First-principles data

We ran r2SCAN on Ti2PdPt in Cmmm, No. 65 (remark: metallic, and in good metals electrons carry most of the heat) and found that its κ_e (Wiedemann–Franz, 300 K) is 32 W/(m·K), its B/G is 2.38, its v_l is 5.23 km s⁻¹, its transverse sound velocity is 2.71 km s⁻¹, its Debye velocity is 3.04 km s⁻¹, its Debye characteristic temperature is 364 K and its κ_min is 0.96 W/(m·K). We ran r2SCAN on La2Ni4Al5 in Fmmm, No. 69 and found that its unscreened Drude ħω_p is 3.43 eV, its smallest eigenvalue of the unscreened plasma frequency tensor is 3.10 eV, its lowest plasmon energy ħω_pl is 14.25 eV, its fraction of incident sunlight absorbed by an opaque specimen is 44 %, its daylight transmission at 10 nm thickness is 25 % and its hyperbolic bandwidth is 0.00 eV. We ran r2SCAN on K3Cr(CN)6 in P21/c and found that its effective mass of electrons is 3.60 m_e. When NaCu2O2 in Pnma is calculated with r2SCAN, the conduction-band density-of-states effective mass is 12 m_e, the N_c at 300 K is 1.1e+21 cm^-3, the splitting between the lowest CB and the next like-spin CB is 0.00 eV, the effective hole mass is 2.5 m_e, the hole density-of-states effective mass is 4.5 m_e and the N_v at 300 K is 2.4e+20 cm^-3. When a (21-30) slab of 2H-AgAlO2 (AgO2 termination above 2 Al, from the bulk band edges) is calculated with r2SCAN, the surface ionization potential is 5.38 eV. When NbO2(100) [I41/a] grown on ZrSiO4(100) [I41/amd] is calculated with r²SCAN+rVV10 with HSE06 band edges, the VBO (film relative to the substrate) is 4.01 eV and the CBO (film relative to the substrate) is -0.968 eV. When YHfRh2 in P4/mmm, No. 123 is calculated with r2SCAN, the shear modulus G is 40.6 GPa, the Young's modulus (Y) is 111 GPa, the Poisson's ratio ν is 0.37, the density is 10.5 g cm⁻³, the bulk modulus B is 144 GPa and the universal elastic anisotropy index is 0.06. When Fe7CoN2 in Fm-3m, No. 225 is calculated with r2SCAN, the magnetization M is 2.09 Bohr magnetons per atom. We ran HSE06 on Y4CuZn in P4/mmm, No. 123 and found that its incompressibility is 53 GPa. When Sc3Ni2 in I4/mmm is calculated with isotropic Eliashberg theory in r²SCAN, the isotropic Eliashberg T_c (r2SCAN) is 0.2 K. When a neutral C-site vacancy in LiPr2(CN2)2F3 in C2/c, No. 15 (C-rich) is calculated with r2SCAN, the ΔE_f is 3.15 eV. When CrSbF10 in P21/c, No. 14 is calculated with r²SCAN+U+rVV10, the Cr-site V_zz is 2.31 ×10²¹ V/m², the electric field gradient asymmetry η at the chromium nucleus is 0.97, the magnitude of the Cr quadrupole coupling constant is 8.36 MHz and the Cr NQR frequency ν_NQR (highest line) is 4.80 MHz. We ran r2SCAN on Ba2HfTiS6 in R-3m, No. 166 and found that its Ba 5p electron count per atom (filled states) is 6.0, its Ba 5p-band center vs. VBM (occupied states) is -12.93 eV, its Hf 5d electron count per atom (filled states) is 2.8, its Ti 3d electron count per atom (filled states) is 2.6, its S 3p electron count per atom (filled states) is 4.9 and its S 3p-band center vs. VBM (occupied states) is -2.48 eV. When CeP in Fm-3m, No. 225 is calculated with r²SCAN+rVV10, the elastic tensor component C11 is 180 GPa, the elastic tensor component C12 is 8.5 GPa and the elastic tensor component C44 is 37.8 GPa. When TiS2 in P63/mmc is calculated with r²SCAN+rVV10 (remark: doubtful: so small a gap may close between the k-points), the optical transition energy (median) is 3.885 eV. When 1L-GaSe contacted by RuAl(110) is calculated with r²SCAN+rVV10 with HSE06 band edges (remark: this method failed a lab check: a barrier's change between two contacts, against spectra), the φ_Bn is 0.986 eV and the φ_Bp is 2.002 eV.